ZrNiZn2 in F-43m | DFT-r2SCAN | energy above hull (E_hull): 50 meV per atom | E_coh per atom: 3.66 eV/atom | electronic density of states at the Fermi level N(EF): 0.37 per eV per atom | γ_band: 3.52 mJ/(mol K²) | ρ_calc: 7.93 g/cc
orthorhombic Sc3Sb2Se in Immm, orthorhombic | DFT-r2SCAN | energy above hull (E_hull): 20 meV per atom | E_coh per atom: 4.63 eV/atom | electronic density of states at the Fermi level N(EF): 0.37 per eV per atom | γ_band: 5.22 mJ/(mol K²) | ρ_calc: 5.32 g/cc | SOC-corrected formation energy: -1.350 eV/atom
tetragonal Fe2Ni9Ir in P4/mmm, tetragonal | DFT-r2SCAN | energy above hull (E_hull): 26 meV per atom | E_coh per atom: 4.93 eV/atom | electronic density of states at the Fermi level N(EF): 0.87 per eV per atom | γ_band: 24.7 mJ/(mol K²) | ρ_calc: 10.34 g/cc | SOC-corrected formation energy: -0.067 eV/atom
tetragonal Sr2CoRhSi2 in P-4m2, tetragonal | r2SCAN+rVV10 | energy above hull (E_hull): 25 meV per atom | E_coh per atom: 4.66 eV/atom | electronic density of states at the Fermi level N(EF): 0.45 per eV per atom | γ_band: 6.42 mJ/(mol K²) | ρ_calc: 4.64 g/cc
orthorhombic Sn3Sb2Te in Fddd, orthorhombic | r2SCAN+rVV10 | energy above hull (E_hull): 24 meV per atom | E_coh per atom: 3.16 eV/atom | electronic density of states at the Fermi level N(EF): 0.46 per eV per atom | γ_band: 6.48 mJ/(mol K²) | ρ_calc: 6.90 g/cc | SOC-corrected formation energy: -0.075 eV/atom
orthorhombic AgGeS2 in Pmn21, orthorhombic | DFT-r2SCAN | energy above hull (E_hull): 104 meV per atom | E_coh per atom: 3.36 eV/atom | electronic density of states at the Fermi level N(EF): 0.21 per eV per atom | γ_band: 1.96 mJ/(mol K²) | ρ_calc: 4.67 g/cc
tetragonal CaLa2Mg in P4/mmm, tetragonal | DFT-r2SCAN | energy above hull (E_hull): 46 meV per atom | E_coh per atom: 2.94 eV/atom | electronic density of states at the Fermi level N(EF): 0.96 per eV per atom | γ_band: 9.08 mJ/(mol K²) | ρ_calc: 3.93 g/cc
Hf6CrBi2 in P-62m | DFT-r2SCAN | energy above hull (E_hull): 64 meV per atom | E_coh per atom: 5.28 eV/atom | electronic density of states at the Fermi level N(EF): 0.55 per eV per atom | γ_band: 11.61 mJ/(mol K²) | ρ_calc: 12.96 g/cc | SOC-corrected formation energy: -0.123 eV/atom
monoclinic Ag3Al4 in C2/m, monoclinic | DFT-r2SCAN | energy above hull (E_hull): 25 meV per atom | E_coh per atom: 3.29 eV/atom | electronic density of states at the Fermi level N(EF): 0.28 per eV per atom | γ_band: 4.69 mJ/(mol K²) | ρ_calc: 6.24 g/cc
tetragonal Y6In3O2 in I4/mmm, tetragonal | DFT-r2SCAN | energy above hull (E_hull): 88 meV per atom | E_coh per atom: 4.91 eV/atom | electronic density of states at the Fermi level N(EF): 0.41 per eV per atom | γ_band: 10.7 mJ/(mol K²) | ρ_calc: 5.58 g/cc
monoclinic Ba2Sr3Ge4 in P21/c, monoclinic | DFT-r2SCAN | energy above hull (E_hull): 17 meV per atom | E_coh per atom: 3.46 eV/atom | electronic density of states at the Fermi level N(EF): 0.59 per eV per atom | γ_band: 12.51 mJ/(mol K²) | ρ_calc: 4.62 g/cc
cubic KLi4Zn3F12 in Im-3, cubic | DFT-r2SCAN | energy above hull (E_hull): 55 meV per atom | E_coh per atom: 3.81 eV/atom | electronic density of states at the Fermi level N(EF): 0.75 per eV per atom | γ_band: 35.4 mJ/(mol K²) | ρ_calc: 3.92 g/cc
tetragonal Mg2PdIn in P4/mmm, tetragonal | DFT-r2SCAN | energy above hull (E_hull): 0.0 meV per atom | E_coh per atom: 2.94 eV/atom | electronic density of states at the Fermi level N(EF): 0.25 per eV per atom | γ_band: 2.36 mJ/(mol K²) | ρ_calc: 5.90 g/cc
trigonal Hf2Ni12Si7 in P-3, trigonal | DFT-r2SCAN | energy above hull (E_hull): 28 meV per atom | E_coh per atom: 5.45 eV/atom | electronic density of states at the Fermi level N(EF): 0.51 per eV per atom | γ_band: 25.4 mJ/(mol K²) | ρ_calc: 8.21 g/cc | SOC-corrected formation energy: -0.626 eV/atom
tetragonal Ba2AgAu3Al4 in P-4m2, tetragonal | DFT-r2SCAN | energy above hull (E_hull): 51 meV per atom | E_coh per atom: 3.71 eV/atom | electronic density of states at the Fermi level N(EF): 0.58 per eV per atom | γ_band: 13.7 mJ/(mol K²) | ρ_calc: 7.87 g/cc | SOC-corrected formation energy: -0.570 eV/atom
Sr2ZrRuO6 in Fm-3m | DFT-r2SCAN | energy above hull (E_hull): 10 meV per atom | E_coh per atom: 6.07 eV/atom | electronic density of states at the Fermi level N(EF): 0.24 per eV per atom | γ_band: 5.7 mJ/(mol K²) | ρ_calc: 5.88 g/cc
cubic Mg3Al in Pm-3m, cubic | DFT-r2SCAN | energy above hull (E_hull): 24 meV per atom | E_coh per atom: 2.17 eV/atom | electronic density of states at the Fermi level N(EF): 0.37 per eV per atom | γ_band: 3.48 mJ/(mol K²) | ρ_calc: 2.01 g/cc
orthorhombic Rh5SnB2 in Immm, orthorhombic | DFT-r2SCAN | energy above hull (E_hull): 53 meV per atom | E_coh per atom: 5.72 eV/atom | electronic density of states at the Fermi level N(EF): 0.53 per eV per atom | γ_band: 10.00 mJ/(mol K²) | ρ_calc: 10.47 g/cc | SOC-corrected formation energy: -0.360 eV/atom
tetragonal Ta2NbAl in P4/mmm, tetragonal | DFT-r2SCAN | energy above hull (E_hull): 63 meV per atom | E_coh per atom: 6.67 eV/atom | electronic density of states at the Fermi level N(EF): 0.48 per eV per atom | γ_band: 4.48 mJ/(mol K²) | ρ_calc: 11.52 g/cc | SOC-corrected formation energy: -0.192 eV/atom
orthorhombic Ag5Sb in Cmmm, orthorhombic | DFT-r2SCAN | energy above hull (E_hull): 37 meV per atom | E_coh per atom: 2.78 eV/atom | electronic density of states at the Fermi level N(EF): 0.27 per eV per atom | γ_band: 3.78 mJ/(mol K²) | ρ_calc: 9.82 g/cc | SOC-corrected formation energy: 0.039 eV/atom
tetragonal La2NiPt4Ga3 in P-4m2, tetragonal | DFT-r2SCAN | energy above hull (E_hull): 36 meV per atom | E_coh per atom: 5.33 eV/atom | electronic density of states at the Fermi level N(EF): 0.51 per eV per atom | γ_band: 12.1 mJ/(mol K²) | ρ_calc: 11.64 g/cc | SOC-corrected formation energy: -0.942 eV/atom
Hf2Co2Pd in P4/mbm | DFT-r2SCAN | energy above hull (E_hull): 125 meV per atom | E_coh per atom: 5.65 eV/atom | electronic density of states at the Fermi level N(EF): 0.57 per eV per atom | γ_band: 6.75 mJ/(mol K²) | ρ_calc: 12.39 g/cc | SOC-corrected formation energy: -0.397 eV/atom
orthorhombic Nb3Co4B7 in Cmcm, orthorhombic | DFT-r2SCAN | energy above hull (E_hull): 7 meV per atom | E_coh per atom: 6.39 eV/atom | electronic density of states at the Fermi level N(EF): 0.37 per eV per atom | γ_band: 12.2 mJ/(mol K²) | ρ_calc: 7.62 g/cc
tetragonal LaMgSiH in P4/nmm, tetragonal | DFT-r2SCAN | energy above hull (E_hull): 0.0 meV per atom | E_coh per atom: 3.81 eV/atom | electronic density of states at the Fermi level N(EF): 0.03 per eV per atom | γ_band: 0.28 mJ/(mol K²) | ρ_calc: 4.26 g/cc